With PBEsol, we obtain for GaAlB2P4 (space group Pm) a unit-cell volume of 125.8 Å³, a number of atoms in the cell of 8 and a volume per atom of 15.72 Å³.

Calculations on CuCdGaS<sub>3</sub> (space group Cm, No. 8) with r2SCAN yield a unit cell volume (24 atoms) of 496.5 Å³ and a volume per atom of 20.69 Å³.

With r2SCAN, we obtain for PbGa<sub>4</sub>Ge<sub>3</sub>Sb<sub>4</sub>O<sub>24</sub> (space group Pmm2, No. 25) a volume of the unit cell (36 atoms) of 382.7 Å³ and a volume per atom of 10.63 Å³.

Calculations on Gd<sub>20</sub>O<sub>23</sub>(O<sub>2</sub>)<sub>7</sub> (space group C2/m, No. 12) with r²SCAN+rVV10 yield a cell volume of 1537 Å³ and a number of formula units Z of 2.